Computed values

| Compound | Symmetry | Case | Theory | Remark | Calculated band-gap energy [eV] | observed |
|---|---|---|---|---|---|---|
| CuAu-type In0.5Ga0.5As | - | - | HSE06 | - | 0.67 | In0.5Ga0.5As (alloy): band gap 0.8 eV (polycrystal, 100 K, direct, n = 5e16 to 2.5e18 cm-3, photoconductivity) |
| CdSiS3 | R-3 | on the lattice of ZnSiS3 | rVV10 | - | 1.18 | - |
| ScCuTlBr6 | C2, monoclinic | - | HSE06 | - | 1.39 | - |
| RhCsTe2 | R-3m, rhombohedral | - | HSE06 | - | 1.16 | - |
| Bi3SiS6 | Cmc21, orthorhombic | - | HSE06 | - | 0.00 | - |
| hexagonal InFeO3 | P63/mmc, hexagonal | - | r2SCAN+U | - | 2.03 | - |
| MgCd4S3Se2 | R3m | - | HSE06 | - | 1.94 | - |
| Co3Fe3Si2 | Pmmm, orthorhombic | - | r²SCAN | - | 0.00 | - |
| C3H8CoN2O6 | P212121, orthorhombic | - | HSE06 | - | 4.83 | - |
| VMoW2Te8 | P3m1, trigonal | - | HSE06 | doubtful | 0.48 | - |
| Y2BaO2 | I4/mmm, tetragonal | - | HSE06 | - | 0.00 | - |
| BiLaO4 | C2/c, monoclinic | - | GW (G0W0@r2SCAN) | - | 2.63 | - |
| Ag4BaBr6 | I-42m, tetragonal | - | r2SCAN+rVV10 | - | 2.19 | - |
| CrSbF6 | R-3, rhombohedral | - | HSE06 | - | 4.35 | - |
| MnCaF4 | C2/c, monoclinic | - | HSE06 | - | 5.37 | - |
| AlRhRuSi | F-43m, cubic | - | r²SCAN | - | 0.00 | - |